Compound  Symmetry  Case  Functional  Depth of the conduction band minimum below the vacuum level in semilocal DFT [eV]  E_vac − E_VBM (semilocal DFT) [eV]
BeGeAs2  I-42d  (110) surface  r2SCAN+rVV10  4.38  5.20